Computed values

[r2SCAN + spin-orbit coupling] TiMgAg2Se4 [No. 82], hole transport (remark: The undoped crystal's own electrons and holes change the coefficient by 10 μV/K or more up to 10¹⁸ per cm³ at 900 K, and the second set's often at heavier doping and lower temperature too. Those values hang on the gap, and on giving electrons and holes the same relaxation time. r2SCAN usually makes a gap too narrow. HSE06 gives these bands a gap of 2.02 eV): (S²σ/τ)_max at room temperature = 15 ×10¹⁰ W/(m K² s), (S²σ/τ)_max at T = 600 K = 29 ×10¹⁰ W/(m K² s), (S²σ/τ)_max at T = 900 K = 36 ×10¹⁰ W/(m K² s)
[r2SCAN+rVV10 with HSE06 band edges] 2H-stannic sulfide, tin-site aluminum: zero-phonon line for electron capture in charge state 0 = 1.61 eV, lattice reorganization energy λ (e⁻ capture, initial q = 0) = 0.64 eV, avg. phonon energy (e⁻ capture at q = 0) = 31 meV, lower bound on the Huang–Rhys factor S for electron capture in charge state 0 = 20.9, classical barrier for electron capture by multiphonon emission at a center of charge 0 = 0.37 eV, emission maximum assuming radiative electron capture by a center of charge 0 = 0.98 eV
[r²SCAN] Mg7Ni2In2 [Immm]: average Bader charge of Mg = 1.38 e, average Bader charge of Ni = -3.21 e, average Bader charge of In = -1.63 e
[r2SCAN+D4] germanium(II) sulfide [No. 36]: theoretical bandgap energy = 1.17 eV [expt.: GeS (Pnma): band gap = 1.65 eV]
[r2SCAN+rVV10 shifted to the HSE06 gap] FrMg4Sb3 [P4/mmm]: theoretical absorption onset energy minus bandgap = 0.95 eV, photon energy hν at the 10 per micron onset of direct absorption = 2.92 eV, direct optical absorption coefficient α at λ = 589 nm = 0.44 per μm, ideal PCE at 0.5 μm absorber thickness (direct transitions only) = 14.1 %
[LDA] Y2CaSe4 [No. 74], (110) face, 8.7 Å thick film: theoretical bandgap energy = 1.51 eV
[r2SCAN with HSE06 band edges] Ta2Bi4O11 [No. 2], antisite tantalum on the bismuth sublattice, 2i position, fractional coordinates 0.25, 0.87, 0.02 (remark: further charges may be stable): (+/2+) double donor level above the valence band = 3.02 eV, (+/2+) double donor level below the conduction band = 1.04 eV
[r²SCAN] Al2Ca3Si4 [No. 12]: C44 = 40.0 GPa, C55 = 45.1 GPa, C66 = 50.6 GPa, C15 = 4.8 GPa, C25 = -8.5 GPa, C35 = -3.5 GPa
[r²SCAN] ZnPd3Sc4 [No. 123], (001) face, top layer Zn, then Sc: workfunction = 4.06 eV
[r²SCAN] Ga7Ag5Y [No. 44]: hyperbolic bandwidth = 0.00 eV, mean imaginary part of the interband dielectric function from 800 to 2500 nm = 64
[r²SCAN] AgRhZr4 [No. 123]: incompressibility = 122 GPa
[r²SCAN] LiMg3Zn6Al2 [R3m]: density = 4.442 g/cc, average nearest-neighbor distance = 2.726 Å, unit-cell edge length a = 5.186 Å, unit-cell parameter c = 25.33 Å, mean bond length at the Mg site for 16-fold coordination = 3.074 Å, mean bond length at the Li site for 16-fold coordination = 3.063 Å